BaMnFeO4 (#36); PBE+U; unit cell volume 906.1 Å³; number of atoms in the cell 56; volume per atom 16.18 Å³
ZnAlGaSe2S2 (#16); MS1; conventional cell volume (14 atoms) 316.8 Å³
AlB3Sb3As (#6); DFT (r2SCAN); conventional cell volume (8 atoms) 155.8 Å³; volume per atom 19.47 Å³
SrGeTeO6 (P312); DFT (r2SCAN); unit cell volume 121.4 Å³; number of formula units Z 1; volume per atom 13.49 Å³
HfSi5C4Ge2 (#156); DFT (r2SCAN); unit-cell volume (Z = 1) 169.4 Å³
Pb2HgSe2Te (Immm); DFT-PBE; unit cell volume 358.5 Å³; number of atoms in the cell 12
YPaO4 (#123); DFT (r2SCAN); volume of the conventional unit cell (Z = 1) 77.10 Å³; volume per atom 12.85 Å³
Te (#139); r2SCAN+rVV10; conventional cell volume 124.7 Å³; number of atoms in the cell 4
Cu2O(SeO3) (P213); r2SCAN+U; volume of the conventional unit cell 714.0 Å³; number of formula units Z 8; volume per atom 12.75 Å³
gamma-GaSe (R3m); rev-vdW-DF2; unit cell volume (hexagonal axes) 298.2 Å³; number of atoms in the cell 12; volume per atom 24.85 Å³
RbFe2F7 (#65); PBE+U; unit cell volume 272.8 Å³; number of formula units Z 2
Ba4H4At3Cl (I4mm); optB88-vdW; unit cell volume (24 atoms) 722.8 Å³; volume per atom 30.12 Å³
PaPtP (#187); DFT-PBEsol; unit-cell volume 55.35 Å³; number of atoms in the cell 3
V3Re2Al (P4/mmm); r2SCAN+rVV10; volume of the conventional unit cell 83.39 Å³; number of formula units Z 1; volume per atom 13.90 Å³
Ba2LaTaSe6 (#148); PET-OMat-S (machine-learned potential); cell volume V (hexagonal axes, 30 atoms) 941.0 Å³; volume per atom 31.37 Å³
W3Zn2CdGe6 (#69); DFT (r2SCAN); unit cell volume 768.1 Å³; number of formula units Z 4; volume per atom 16.00 Å³
NaCl2F (P4/mmm); PET-MAD-S 1.6+D3(BJ) (machine-learned potential); cell volume V 78.76 Å³; number of formula units Z 1; volume per atom 19.69 Å³
RbCdInCl6 (#149); DFT-PBEsol; volume of the unit cell (Z = 1) 279.4 Å³
ZrS (#129); DFT (r2SCAN); unit cell volume 72.00 Å³; number of formula units Z 2; volume per atom 18.00 Å³
GaBP2 (#160); DFT (r2SCAN); volume of the conventional unit cell (hexagonal axes, Z = 3) 190.0 Å³
Nb4Pd3PtGe4 (#6); DFT (r2SCAN); volume of the conventional unit cell 190.8 Å³; number of atoms in the cell 12
TiRh2Ga (#123); SOGGA; cell volume 55.28 Å³; number of atoms in the cell 4
Rb2CaPbBr6 (#12); r2SCAN+rVV10; cell volume V 685.8 Å³; number of atoms in the cell 20
Ba2MnTaO6 (#139); r2SCAN+U; volume of the unit cell (Z = 2) 269.4 Å³
TiHfZr2 (#65); DFT (r2SCAN); unit cell volume 173.3 Å³; number of formula units Z 2; volume per atom 21.67 Å³
hexagonal CsMgCl3 (#194); PET-OMat-S (machine-learned potential); volume of the unit cell 301.5 Å³; number of formula units Z 2
Na2YBiO4 (#10); hybrid DFT (HSE06); volume of the conventional unit cell (Z = 1) 115.4 Å³
tetragonal BaO2 (I4/mmm); DFT-PBEsol; unit cell volume 98.73 Å³; number of formula units Z 2
Li2HgGeS3Se (#9); DFT-PBEsol; volume of the conventional unit cell (Z = 4) 710.3 Å³
Ca4ZrN4 (#2); r2SCAN+rVV10; unit-cell volume 302.6 Å³; number of atoms in the cell 18
NbMo6 (#12); DFT (r2SCAN); cell volume V (Z = 2) 223.6 Å³
ZrSeS (#156); HSE06+D3; unit cell volume (3 atoms) 67.77 Å³